Computed values

tetragonal Al4GaRhSc (No. 123) / r2SCAN / average imaginary part of the interband relative permittivity (800–2500 nm): 19
orthorhombic CoCu2Ru2 (No. 71), on the lattice of Ru2Rh2Co / PBEsol / magnetic moment: 0.24 μ_B/atom